{"formula": "filled skutterudite CeOs4P12", "xc": "DFT-r2SCAN", "net spin moment [μB/atom]": 0.00}
{"formula": "ZnP2(100)", "sg": "Pna2_1", "case": "4.6-Å-thick slab", "xc": "DFT-r2SCAN", "conduction band minimum below the vacuum level [eV]": 3.43}
{"formula": "SnO(001) (P4/nmm) with a Co2MnSi(110) (Fm-3m) overlayer", "xc": "r²SCAN+rVV10", "remark": "this method failed a lab check: work of separation", "work of separation W_sep [J/m²]": 1.71}
{"formula": "SrCr2(P2O7)2", "sg": "P-1", "xc": "r²SCAN+U", "net spin moment [μB/atom]": 0.29}
{"formula": "Eu2Co3O8", "sg": "C2/m", "xc": "r²SCAN+U", "electron effective mass along b [m0]": 33, "effective mass m_n* for electrons 30° away from [101] [m0]": 35}
{"formula": "Y8NSe4S3", "sg": "R-3m", "xc": "DFT-r2SCAN", "C11 [GPa]": 164, "C12 [GPa]": 48.5, "C13 [GPa]": 63.3, "C33 [GPa]": 150, "C44 [GPa]": 71.1, "C14 [GPa]": -24.4}
{"formula": "Fe2IrPt", "sg": "I4/mmm", "xc": "DFT-r2SCAN", "electronic DOS at the Fermi energy [per eV per atom]": 0.51}
{"formula": "BaSrCu2As2", "sg": "P-3m1", "xc": "DFT-r2SCAN", "V/N [Å³/atom]": 23.7}
{"formula": "SrGeSe2", "sg": "Cm", "xc": "DFT-PBEsol", "frequency of the lowest Γ-point optical mode (negative values denote imaginary frequencies) [1/cm]": -26.14}
{"formula": "Bi2TeI", "sg": "R-3m", "case": "p-type carriers", "xc": "HSE06 + SOC", "thermopower at 600 K for a doping level of 1e+18 cm⁻³ [uV/K]": 12, "thermopower at 600 K for a doping level of 1e+19 cm⁻³ [uV/K]": 14, "thermopower at 600 K for a doping level of 1e+20 cm⁻³ [uV/K]": 34, "thermopower at 600 K for a doping level of 1e+21 cm⁻³ [uV/K]": 15}
{"formula": "Sc2Pt3Sn", "sg": "P-3m1", "xc": "DFT-r2SCAN", "mean atoms-in-molecules (AIM) basin volume for Sc [Å³]": 9.9, "mean atoms-in-molecules (AIM) basin volume for Pt [Å³]": 23.2, "mean atoms-in-molecules (AIM) basin volume for Sn [Å³]": 17.5}
{"formula": "sulfoapatite Ba10(PO4)6S", "xc": "DFT-r2SCAN", "dominant Raman mode frequency [1/cm]": 928, "area percentage of the strongest Raman peak": 27, "scattering efficiency of the strongest Raman line [×10⁻⁹ per cm per sr]": 47, "total Raman scattering efficiency [×10⁻⁹ per cm per sr]": 170, "average electronic dielectric constant": 2.98}
{"formula": "GdTaO4(001) (P2/c) with a NaCl(110) (Fm-3m) overlayer", "xc": "r²SCAN+rVV10", "work of separation W_sep [J/m²]": 0.726, "closest atomic contact across the interface [angstrom]": 2.24, "interface dipole [eV]": -0.839}
{"formula": "CrCl3", "sg": "C2/m", "xc": "HSEsol", "formation energy per atom [eV per atom]": -1.48, "observed": "formation enthalpy = -560 kJ/mol (monoclinic)"}
{"formula": "TiGeO4", "sg": "I-4", "case": "on the lattice of SiGeO4", "xc": "MACE-MPA-0 (machine-learned potential)", "arithmetic mean of the Voigt and Reuss shear moduli [GPa]": 9.15, "aggregate Young's modulus Y (VRH) [GPa]": 24.77, "elastic modulus C11 [GPa]": 51.16, "elastic modulus C12 [GPa]": 3.78, "elastic modulus C13 [GPa]": 27.13, "elastic modulus C33 [GPa]": 40.34}
{"formula": "Mg2PtAu6", "sg": "C2/m", "xc": "DFT-r2SCAN", "formation energy per atom [eV per atom]": -0.38}